{"formula": "Al2SeS", "case": "sheet, -2% biaxial strain in its plane", "xc": "PBE", "softest optical mode frequency at q = 0 (negative if unstable) [cm^-1]": 69.73}
{"formula": "Cu3SbS4", "sg": "I-43m", "xc": "PET-MAD-S 1.6 (machine-learned potential)", "softest optical mode frequency at q = 0 (negative if unstable) [cm^-1]": -88.19}